Simulation summary

orthorhombic Bi2HgIrO8 (No. 65) by r2SCAN → Ir spin moment magnitude (with SOC) 0.58 μ_B
orthorhombic MoO3 (No. 63), conduction-band electrons by HSE06+SOC → peak thermoelectric power factor per relaxation time at 300 K 8.4 ×10¹⁰ W/(m K² s), peak thermoelectric power factor per relaxation time at 600 K 22 ×10¹⁰ W/(m K² s), peak thermoelectric power factor per relaxation time at 900 K 38 ×10¹⁰ W/(m K² s)
Ta0.25Y0.75B2 (No. 191), random solid solution by r2SCAN → atomic volume 11 Å³ per atom
Mn5Rh (P-62m), (10-10) surface, 7.5 Å film by PBEsol (remark: doubtful) → electron work function 3.8 eV
monoclinic Ba3Mn2NbO9 (No. 12) by r2SCAN+U → Néel transition temperature 76 K, mean-field ordering temperature 970 K, Weiss constant θ 787 K, magnon bandwidth W 273 meV, highest magnon speed 10 km s⁻¹
trigonal W5MoN6 (No. 156), Ta at the W position (TaW) (site 5 of 5), 1 out of 20 by PBEsol → density of states N(E) averaged over approximately E_F ± 0.4 eV 0.657 states/eV per atom
orthorhombic CuAuS (No. 63) by r2SCAN → EFG V_zz (Cu) -7.54 ×10²¹ V/m², electric field gradient asymmetry η at the copper nucleus 0.45, Cu quadrupolar coupling constant C_Q (absolute value) 40.1 MHz, frequency of the uppermost Cu NQR line 20.7 MHz, EFG V_zz (S) -4.86 ×10²¹ V/m², electric field gradient asymmetry η at the sulfur nucleus 0.56
wurtzite BP (P63mc), interstitial Li by r2SCAN with HSE06 band edges → (+/0) thermodynamic transition level above the valence band edge 1.65 eV, (+/0) thermodynamic transition level below the conduction band edge 0.06 eV
hexagonal MnTa4Se8 (No. 194) by r2SCAN → atomic volume 21 Å³ per atom
triclinic SnBSe3 (No. 1) by r2SCAN+rVV10 and r2SCAN → electron–LO-phonon coupling constant α_e 1.70, polaronic binding energy of a conduction electron 25 meV, electron-polaron mass m_pol 0.91 mₑ, α_h 1.83, polaron binding energy for holes 27 meV, h⁺ polaron eff. mass 0.95 mₑ
tetragonal CaRhGaGe2 (No. 119) by r2SCAN → E_form -0.5 eV/atom
tetragonal Ir4MgZnAl2 (No. 139) by r2SCAN → shear sound speed (polycrystalline) 2.966 km s⁻¹, Debye temperature from elastic wave velocities 410.4 K